Calculated properties

When mobile electrons in TmCsS2 in #166 is calculated with DFT-HSE06, the Seebeck coefficient α for a doping density of 1e+18/cm³ at 900 K is -649 μV K⁻¹, the Seebeck coefficient α for a doping density of 1e+19/cm³ at 900 K is -451 μV K⁻¹, the Seebeck coefficient α for a doping density of 1e+20/cm³ at 900 K is -257 μV K⁻¹ and the Seebeck coefficient α for a doping density of 1e+21/cm³ at 900 K is -96 μV K⁻¹.
When CeNaClF4 in #12 is calculated with DFT-r2SCAN, the NN Ce–F separation is 2.10 Å, the NN Na–F separation is 2.19 Å and the NN Ce–Cl separation is 2.69 Å.
We ran DFT-r2SCAN on Sc6O5N in C2/m and found that its number of electrons in occupied 3d states per Sc atom is 1.7, its EF-referenced center of mass of the occupied Sc 3d partial DOS is -4.08 eV, its number of electrons in occupied 2p states per O atom is 5.0, its EF-referenced center of mass of the occupied O 2p partial DOS is -7.24 eV, its number of electrons in occupied 2p states per N atom is 4.2 and its EF-referenced center of mass of the occupied N 2p partial DOS is -5.19 eV.
We ran HSEsol on B6P in R-3m (at 15 GPa) (remark: doubtful: the k-points may have missed a band edge, or a crossing of bands) and found that its calculated energy band gap is 3.38 eV. Measurements on B6P (boron carbide type, R-3m) at ambient pressure find a band gap of 3.3 eV (300 K, indirect, E perpendicular to c, optical absorption).
We ran DFT-r2SCAN on Au5Pd6S in #71 and found that its free-carrier plasma energy without interband screening is 3.52 eV, its unscreened plasma energy (minimum over polarisation directions) is 2.97 eV, its Q_LSP (−ε′/ε″) at 633 nm is 0.31, its solar absorptivity of the opaque material is 39 %, its fraction of daylight transmitted by a 10-nm-thick film is 26 % and its spectral width of the hyperbolic regime is 0.00 eV.
When Nb2HfO7 in #205 is calculated with DFT-HSE06, the calculated energy band gap is 5.32 eV.
We ran DFT-HSE06 on Cr2SrKRbO8 in #160 (+4.5% biaxial strain in the (0001) plane) and found that its lattice parameter a is 6.003 Å, its c-axis length is 21.05 Å, its crystal density is 3.368 g/cm³, its average nearest-neighbor distance is 1.857 Å, its min. Cr–1NN distance is 1.594 Å and its maximum first-shell bond length around chromium is 1.643 Å.
When Au5Sb4 in #87 is calculated with r²SCAN+rVV10, the ωp is 5.47 eV, the root-mean-square Fermi velocity is 7.75 ×10⁵ m/s, the λ × ρ0 is 14.2 ×10⁻¹⁶ Ω m², the lowest Drude plasma frequency is 4.01 eV, the maximum Drude plasma frequency is 7.59 eV and the product of bulk resistivity and mean free path (ρ0λ) along the optimal axis is 8.63 ×10⁻¹⁶ Ω m².